Compound & Functional & Remark & Result \\
\hline
antifluorite Na$_{2}$Te(110)/eulytite-type Bi$_{4}$Ge$_{3}$O$_{12}$(110) interface & r2SCAN+rVV10 & - & W$_{sep}$ 0.997 J/m²; d$_{min}$ (film–substrate) 2.20 angstrom; interfacial dipole energy -0.342 eV \\
In(101) on top of ZrO$_{2}$(101) (tetragonal zirconia type) & r2SCAN+rVV10 & this method failed a lab check: a work of adhesion's change between two substrates & W$_{sep}$ 0.53 J/m²; work of adhesion W$_{ad}$ (at most 2γ_metal) 0.53 J/m²; wetting angle 89 deg \\
rhombohedral Al$_{2}$O$_{3}$(01$\bar{1}$2)/orthorhombic RbO(011) interface, coincidence cell 2 & r2SCAN+rVV10 & - & W$_{sep}$ 0.338 J/m²; d$_{min}$ (film–substrate) 2.84 angstrom; interfacial dipole energy 0.654 eV \\
Ag(111) on top of Si-terminated FeSi-type CoSi(111) & r2SCAN+rVV10 & - & W$_{sep}$ 2.42 J/m²; work of adhesion W$_{ad}$ (at most 2γ_metal) 2.42 J/m²; wetting angle 18 deg; interfacial distance 1.58 angstrom \\
Fm-3m LiI(100) on F-43m BeTe(100) & r2SCAN+rVV10 & - & W$_{sep}$ 0.38 J/m²; d$_{min}$ (film–substrate) 2.39 angstrom; interfacial dipole energy -1.67 eV \\
C49 ZrSi$_{2}$(010)/tetragonal MoO$_{2}$(001) interface, coincidence cell 4 & r2SCAN+rVV10 & - & W$_{sep}$ 2.74 J/m²; d$_{min}$ (film–substrate) 1.99 angstrom; ΔΦ (ZrSi$_{2}$ relative to MoO$_{2}$) -0.237 eV \\
R-3m HgIn(11-20) on I41/amd Mo2N(001) & r2SCAN+rVV10 & - & W$_{sep}$ 2.02 J/m²; d$_{min}$ (film–substrate) 2.69 angstrom; ΔΦ (HgIn relative to Mo$_{2}$N) 0.28 eV \\
R-3m Ge4As2Te7(0001) on Pca21 HfO2(100) & r2SCAN+rVV10 & - & W$_{sep}$ 0.377 J/m²; d$_{min}$ (film–substrate) 3.06 angstrom; interfacial dipole energy -0.480 eV \\
bcc W(100)/orthorhombic SrSi$_{6}$N$_{8}$(100) interface, coincidence cell 3 & r2SCAN+rVV10 & this method failed a lab check: work of separation & W$_{sep}$ 3.68 J/m² \\
rhombohedral NiTiO$_{3}$(0001)/rhombohedral Bi$_{2}$Se$_{3}$(0001) interface & r2SCAN+rVV10 & - & W$_{sep}$ 0.549 J/m²; d$_{min}$ (film–substrate) 2.63 angstrom; interfacial dipole energy 0.0945 eV \\
F-43m InAs(110) on P63/mmc MoTe2(0001) & r2SCAN+rVV10 & - & W$_{sep}$ 0.269 J/m²; d$_{min}$ (film–substrate) 3.51 angstrom; interfacial dipole energy 0.134 eV \\
monoclinic ScNbO$_{4}$(110)/monoclinic Mg$_{3}$P$_{2}$O$_{8}$(011) interface & r2SCAN+rVV10 & - & W$_{sep}$ 0.897 J/m²; d$_{min}$ (film–substrate) 1.99 angstrom; interfacial dipole energy -1.58 eV \\
monoclinic HfZrO$_{4}$(001) [ferroelectric hafnia (100)]/monoclinic ScTaO$_{4}$(010) interface & r2SCAN+rVV10 & - & W$_{sep}$ 2.58 J/m²; d$_{min}$ (film–substrate) 2.07 angstrom; interfacial dipole energy 0.76 eV \\
tetragonal Nb$_{5}$Si$_{3}$(110)/AlB2-type YSi$_{2}$(11$\bar{2}$0) interface & r2SCAN+rVV10 & - & W$_{sep}$ 3.31 J/m²; d$_{min}$ (film–substrate) 2.47 angstrom; ΔΦ (Nb$_{5}$Si$_{3}$ relative to YSi$_{2}$) 0.327 eV \\
Cr(110) on top of orthorhombic perovskite-type YAlO$_{3}$(001) & r2SCAN+rVV10 & this method failed a lab check: a work of adhesion's change between two substrates & W$_{sep}$ 2.15 J/m²; work of adhesion W$_{ad}$ (at most 2γ_metal) 2.15 J/m²; wetting angle 108 deg \\
monoclinic SrAl$_{4}$O$_{7}$(110)/grossite CaAl$_{4}$O$_{7}$(110) interface, coincidence cell 2 & r2SCAN+rVV10 & - & W$_{sep}$ 3.46 J/m²; d$_{min}$ (film–substrate) 1.73 angstrom; interfacial dipole energy -0.488 eV \\
B2 TiRe(100)/bcc W(100) interface, coincidence cell 4 & r2SCAN+rVV10 & - & W$_{sep}$ 10.3 J/m²; d$_{min}$ (film–substrate) 2.68 angstrom; ΔΦ (TiRe relative to W) 0.0407 eV \\
orthorhombic TiSi(110)/cubic LuNiSb(110) interface & r2SCAN+rVV10 & this method failed a lab check: work of separation & W$_{sep}$ 2.29 J/m² \\
K(110) on top of wurtzite-type GaN(11$\bar{2}$0) & r2SCAN+rVV10 & this method failed its lab check & W$_{sep}$ 0.73 J/m²; work of adhesion W$_{ad}$ (at most 2γ_metal) 0.26 J/m²; wetting angle 0 deg \\
cubic SrPd$_{2}$(100)/tetragonal MnGa(001) interface & r2SCAN+rVV10 & - & W$_{sep}$ 3.16 J/m²; d$_{min}$ (film–substrate) 2.61 angstrom \\
Fm-3m Cu(111) on Cmcm NbB(001) & r2SCAN+rVV10 & - & W$_{sep}$ 3.55 J/m²; d$_{min}$ (film–substrate) 2.10 angstrom; ΔΦ (Cu relative to NbB) 1.48 eV \\
orthorhombic YSi(010)/orthorhombic SrCaGe(100) interface & r2SCAN+rVV10 & this method failed a lab check: work of separation & W$_{sep}$ 0.983 J/m² \\
tetragonal ZnSnP$_{2}$(110)/tetragonal CdSnP$_{2}$(110) interface & r2SCAN+rVV10 & - & W$_{sep}$ 1.76 J/m²; closest approach of atoms across the junction 2.39 angstrom; dipole at the interface 0.09 eV \\
WC-type MoP(10$\bar{1}$0)/rhombohedral TlBiTe$_{2}$(10$\bar{1}$4) interface & r2SCAN+rVV10 & this method failed a lab check: work of separation & W$_{sep}$ 0.77 J/m² \\